Computed values

| Crystal | Symmetry | Case | Method | Remark | Result |
|---|---|---|---|---|---|
| Cr3Se2S2 | C2/m, no. 12 | - | DFT-r2SCAN | - | modulus of elasticity in shear 39.4 GPa; Young's modulus 101 GPa; Poisson's ratio σ 0.29; theoretical density 4.86 g/cm^3; bulk modulus B 78.8 GPa; elastic anisotropy index Aᵁ 0.50 |
| tetragonal Rb2HgO2 (001) on a hexagonal CdS (10-10) substrate | - | - | r2SCAN+rVV10 | - | work of separation W_sep 0.46 J/m²; shortest distance across the interface 2.21 Å; dipole potential step across the interface -2.96 eV |
| ZrPt6In | P4/mmm, no. 123 | - | DFT-r2SCAN | - | formation energy -0.81 eV per atom |
| MgGa2TiO6 | R3, no. 146 | - | DFT-r2SCAN | - | m* of holes parallel to the (001) plane 3.1 m0; mh* (∥ c) 6.9 m0 |
| NiGe on InAlAs2 (110) | - | - | DFT-r2SCAN | - | interfacial energy 1.01 J/m² |
| La2RhPt3Zn4 | P-4m2, no. 115 | - | DFT-r2SCAN | - | density of electronic states at εF 0.48 per eV per atom |
| 1T-platinum ditelluride | - | - | DFT-r2SCAN | - | resistivity at 300 K with current parallel to a 34 uOhm cm; c-axis resistivity at 300 K 33 uOhm cm |
| W3Au–HfO2 interface | - | - | DFT-r2SCAN | a learned potential made the glass | Φm,vac (separated metal slab) 4.465 eV; unrelaxed work of separation 1.822 J/m² |
| IrCr2SbO8 | Cmmm, no. 65 | - | DFT-r2SCAN | doubtful | density of states within about 0.4 eV of the Fermi energy 0.208 states/eV per atom; near-EF spin polarization 84.76 %; maximum site-projected spin moment 2.648 μ_B |
| Li2Fe3SbO8 | P63mc, no. 186 | - | r2SCAN+U shifted to the HSE06 gap | - | ordinary refractive index at 589 nm 2.15; index of refraction for c-polarized light (589 nm) 2.08 |
| Li2SiSSe2 | Cmc21, no. 36 | - | PBEsol+D3 | - | formation energy -0.95 eV per atom |
| Y6RuO12 | R-3, no. 148 | - | DFT-r2SCAN | - | calculated Eg (direct) 0.13 eV |
| La3SnSi | Cmmm, no. 65 | - | DFT-r2SCAN | - | net magnetization 0.00 Bohr magnetons per atom |
| RhNiCuPt2 | P3m1, no. 156 | at 3 GPa | DFT-PBEsol | - | density of states within about 0.2 eV of the Fermi energy 1.521 states/eV per atom; near-EF spin polarization 8.86 %; maximum site-projected spin moment 0.548 μ_B |
| Cd4HgO5 | I4/m, no. 87 | - | DFT (LDA) | - | softest optical mode frequency at q = 0 (negative if unstable) 82.89 cm-1 |
| TiCuAl3 | P3m1, no. 156 | - | EAM (force field) | without LO-TO splitting | highest phonon wavenumber at q = 0 (without LO–TO splitting) 282 cm-1 |
| film of tetragonal BaTe2 (112) on tetragonal HgCdTe2 (001) [zincblende (100)] | - | - | r2SCAN+rVV10 with HSE06 band edges | - | band offset VBM(BaTe2) − VBM(HgCdTe2) 0.51 eV; band offset CBM(BaTe2) − CBM(HgCdTe2) 1.16 eV |
| CsCdAs | P4/nmm, no. 129 | - | MS1 | - | reciprocal of the direction-averaged inverse hole effective mass 0.436 m0 |
| Ca5As3F | I4/mcm, no. 140 | n-type conduction | HSE06 + SOC | - | peak τ-scaled power factor σS²/τ at 300 K 11 ×10¹⁰ W/(m K² s); peak τ-scaled power factor σS²/τ at 600 K 30 ×10¹⁰ W/(m K² s); peak τ-scaled power factor σS²/τ at 900 K 45 ×10¹⁰ W/(m K² s) |
| amorphous Al65Si35 oxynitride with 48% N | - | - | r2SCAN+rVV10 | a learned potential made the glass | minimum thermal conductivity at 300 K (Cahill-Pohl model) 1.5 W m-1 K-1; Cahill-Pohl lower limit to the thermal conductivity at high T 2.1 W m-1 K-1; vL 8.98 km s⁻¹; transverse elastic wave velocity 5.02 km s⁻¹ |
| Ni5Ir | C2/m, no. 12 | - | DFT-r2SCAN | - | second-order elastic constant C44 139 GPa; second-order elastic constant C55 93.6 GPa; second-order elastic constant C66 139 GPa; second-order elastic constant C15 34.0 GPa; second-order elastic constant C25 1.5 GPa; second-order elastic constant C35 -42.7 GPa |
| MgNb3S6 | P6322, no. 182 | - | DFT-r2SCAN | - | electron-phonon coupling parameter λep 0.44; relative contribution of the three lowest phonon branches to λ 2 %; superconducting transition temperature 0.86 K; superconducting critical temperature Tc (anisotropic calculation) 1.0 K; McMillan superconducting critical temperature 0.97 K; superconducting transition temperature from the Allen–Dynes formula 0.99 K |
| CrB-type vanadium monoboride | - | uniaxially strained by -2.25% along [100], zero transverse strain | LAK | - | density of states within about 0.2 eV of the Fermi energy 0.278 states/eV per atom; average band velocity magnitude at EF 4.354 10⁵ m/s |
| ZrCrB | P4/nmm | - | DFT-r2SCAN | - | Young's modulus 234 GPa; Poisson's ratio σ 0.28; theoretical density 6.64 g/cm^3; bulk modulus B 175 GPa |
| Mg4Ga2Bi | I-4m2, no. 119 | - | DFT-r2SCAN | - | Bi 6p PDOS per atom integrated over occupied states 4.4; occupied Bi 6p band centre relative to EF -2.96 eV |
| Lu2ZnO4 | C2/m, no. 12 | n-type conduction | HSE06 + SOC | - | S at carrier concentration 1e+18 cm⁻³ and T = 300 K -402 uV/K; S at carrier concentration 1e+19 cm⁻³ and T = 300 K -211 uV/K; S at carrier concentration 1e+20 cm⁻³ and T = 300 K -68 uV/K |
| LiCe2In3 | P63/mmc, no. 194 | - | DFT-r2SCAN | - | In 5p PDOS per atom integrated over occupied states 2.2; occupied In 5p band centre relative to EF -2.05 eV |
| Zr2GaC | R-3m, no. 166 | (0001) slab, Zr-terminated, with C beneath and, on the other side, Ga-terminated, with Zr beneath | DFT-r2SCAN | - | mean surface energy γ 2.01 J/m²; isotropic part of the mean tensile surface stress 2.1 N/m |
| aluminum arsenate | P3121, no. 152 | - | DD-r2SCANH | - | calculated bandgap energy 8.83 eV |
| Rb2Na2BaBi2 | R-3m, no. 166 | - | r2SCAN+rVV10 | - | principal EFG component Vzz at the Bi site 1.69 ×10²¹ V/m²; bismuth electric field gradient (EFG) asymmetry parameter 0.00; abs(CQ) for Bi 17.3 MHz; highest ν_NQR(Bi) 2.88 MHz |
| Na3HoI6 | C2, no. 5 | - | r2SCAN+rVV10 | 4f levels left out | calculated bandgap energy 3.75 eV |
| Pt7In3 | C2/m, no. 12 | +1.6% uniaxial strain parallel to [010] | DFT-r2SCAN | - | density of states within about 0.2 eV of the Fermi energy 0.522 states/eV per atom; strain-induced change in total energy 1.577 meV/atom; uniaxial stress (tension positive) 1.948 GPa |